Simulation summary

* CaLi2H4 (No. 63): r²SCAN net magnetic moment μ 0.00 μ_B/atom
* RhLaNaH5 (No. 129): r²SCAN net magnetic moment μ 0.00 μ_B/atom
* TlSO3F (No. 11): rev-vdW-DF2 net magnetic moment μ 0.00 μ_B/atom
* WTlRbO4 (No. 5): r²SCAN net magnetic moment μ 0.00 μ_B/atom
* TaNaH6 (No. 187): GGA-PBE net magnetic moment μ 0.00 μ_B/atom
* Be3Re5Hf4 (No. 194): r²SCAN net magnetic moment μ 0.00 μ_B/atom
* AlCuRh (No. 99): r²SCAN net magnetic moment μ 0.00 μ_B/atom
* OsC3O3I2 (C2/m): r2SCAN+D3 net magnetic moment μ 0.00 μ_B/atom